Computed values

Q: What does HSE06 give for Y4O (Pm-3m) (remark: without LO-TO splitting)?
A: The highest optical phonon frequency at Γ is 234 cm-1.

Q: What does r²SCAN+rVV10 give for C12H18N2Zn (P-1)?
A: The distance to the convex hull is 135 meV atom⁻¹, the cohesive energy is 4.50 eV/atom and the crystallographic density Dx is 1.48 g cm⁻³.

Task: estimate the r²SCAN with HSE06 band edges result for Ho on AlSb(110) (remark: this method failed a lab check: a barrier's change between two contacts on one III–V crystal; this method failed a lab check: a barrier's change between two nitrides or other such compounds on Si or Ge; 4f levels left out).
Answer: n-type barrier height 0.704 eV and p-type barrier height 0.867 eV

Q: What does r²SCAN give for Gd2Ge2O7 (P4_12_12) (temperature: 600 K)?
A: The phonon frequency below which 50% of the heat is carried for a grain size of 100 nm is 55 cm-1 and the phonon frequency below which 90% of the heat is carried for a grain size of 100 nm is 124 cm-1.

Task: estimate the r²SCAN with HSE06 band edges result for an In-on-Mg antisite defect in Mg2InSbN4 (Pmn2_1) (remark: further charges may be stable).
Answer: (+/0) thermodynamic transition level above the valence band edge 2.21 eV and (+/0) thermodynamic transition level below the conduction band edge 0.03 eV

Task: estimate the RPA@r²SCAN result for Hf2VNiSi4 (Pmm2).
Answer: heat of formation -0.27 eV/atom

Q: What does r²SCAN with HSE06 band edges give for Ca on the Sn site in tetragonal rutile SnO2?
A: The (-/2-) thermodynamic transition level above the valence band edge is 1.50 eV and the (-/2-) thermodynamic transition level below the conduction band edge is 1.34 eV.

Q: What does r²SCAN with spin-orbit coupling, by independent particles and with the shift to HSE06's gap, at 589 nm give for rocksalt LiI (geometry from r2SCAN plus rVV10 nonlocal correlation)?
A: The optical refractive index is 2.09 and the birefringence is 0.000.
Measurements on it find a refractive index of 1.955 (NaCl type, at 589 nm, 291 K).